| formula | symmetry | case | theory | remark | result |
|---|---|---|---|---|---|
| Ag5Rh2F12 | C2/m | - | r2SCAN | - | elastic tensor component C46 4.8 GPa |
| PdPtS4 | C2/m | - | r²SCAN+rVV10 | - | effective hole mass along a direction tilted 18° from the c axis 1.3 m_0; hole effective mass along the b axis 1.5 m_0; hole eff. mass (18° from bc-plane normal) 2.0 m_0 |
| amorphous Al0.45Si0.3Y0.25O1.37N0.187 | - | - | r²SCAN+rVV10 | a learned potential made the glass | density ρ 3.58 g/cm³ |
| Sr2PtSn6 (0001) | P-3m1 | 12.0 Å thick film | r²SCAN+SOC | - | WF 4.32 eV |
| CuPt-ordered In2AsP | R3m | - | r²SCAN+rVV10 | - | average self-force constant of In 137 N/m; average self-force constant of As 162 N/m; average self-force constant of P 157 N/m |
| YInTe2 | P2/m | - | r²SCAN+rVV10 | - | average net Bader charge per Y atom 1.84 e; average net Bader charge per In atom 0.54 e; average net Bader charge per Te atom -1.19 e |
| Mg2HfTiO6 | Ibca | - | r²SCAN+U | - | V/N 11.0 Å³ per atom |
| Bi3O4Cl | C2/c | - | r2SCAN | - | electron effective mass m* 0.38 m_0 |